First-principles data

Within PET-OMAD-S (machine-learned potential), tetragonal Li2ClF (P4/mmm) (remark: doubtful: the cell and its end members may not have kept one structure) is found to have an energy of mixing from LiF and LiCl in the Fm-3m structure of 170.5 meV/atom.